| Crystal | Space group | Functional | Result |
|---|---|---|---|
| RbNaUBr6 | P-31c | r²SCAN+U | formation energy relative to the convex hull 11 meV per atom; calculated density 3.82 g/cc |
| Zr5Mn4Cu | P4/mmm | r2SCAN meta-GGA | plasma energy ħω_p 3.43 eV; Fermi-surface rms average of vF 3.30 ×10⁵ m/s; resistivity–mean free path product (ρλ) 15.1 ×10⁻¹⁶ Ω m²; lowest plasma frequency ωp 0.78 eV; maximum Drude plasma frequency 4.16 eV; ρλ along the most favorable axis 10.3 ×10⁻¹⁶ Ω m² |